{"compound": "rhombohedral BaSrPt", "space_group": "R3m", "method": "DFT (PBEsol)", "300 K nanowire resistivity for a square cross section 8 nm on a side [uOhm cm]": 73.5}
{"compound": "orthorhombic Pd2Hg", "space_group": "Immm", "method": "DFT (PBEsol)", "300 K nanowire resistivity for a square cross section 8 nm on a side [uOhm cm]": 10.1}
{"compound": "Nb2InC MAX phase", "space_group": "P63/mmc", "method": "DFT (PBEsol)", "300 K nanowire resistivity for a square cross section 8 nm on a side [uOhm cm]": 30.1}
{"compound": "C15 TaV2", "space_group": "Fd-3m", "method": "DFT (PBEsol)", "300 K nanowire resistivity for a square cross section 8 nm on a side [uOhm cm]": 93.6}
{"compound": "orthorhombic TaWB2", "space_group": "Amm2", "method": "DFT (PBEsol)", "300 K nanowire resistivity for a square cross section 8 nm on a side [uOhm cm]": 19.6}
{"compound": "tetragonal PbThSe", "space_group": "P4/nmm", "method": "DFT (PBEsol)", "300 K nanowire resistivity for a square cross section 8 nm on a side [uOhm cm]": 29.2}
{"compound": "tetragonal Pt2CuIn", "space_group": "I4/mmm", "method": "DFT (PBEsol)", "300 K nanowire resistivity for a square cross section 8 nm on a side [uOhm cm]": 12.2}
{"compound": "LaSi", "space_group": "Cmcm", "method": "DFT (PBEsol)", "300 K nanowire resistivity for a square cross section 8 nm on a side [uOhm cm]": 40.2}
{"compound": "tetragonal BaRu2B2", "space_group": "I4/mmm", "method": "DFT (PBEsol)", "300 K nanowire resistivity for a square cross section 8 nm on a side [uOhm cm]": 95.4}
{"compound": "Sc2BeB2C", "space_group": "P-6m2", "method": "DFT (PBEsol)", "300 K nanowire resistivity for a square cross section 8 nm on a side [uOhm cm]": 21.1}